Simulation summary

Calculations on ZrIrNiSi$_2$ [I$\bar{4}$m2, #119] with MS-PBEl yield a volume of 14.5 Å3/atom.